Calculated properties

cubic MnZnNi<sub>4</sub>O<sub>8</sub> (F-43m) by PBE+U (remark: another spin order may be lower) → magnetic moment 9.00 μB/formula unit